DFT results

| formula | symmetry | theory | ε″ (interband, 3 eV) | ε″ (interband, 5 eV) |
|---|---|---|---|---|
| ordered Ta0.5Nb0.5B | Amm2 | DFT (r2SCAN) | 13 | 13 |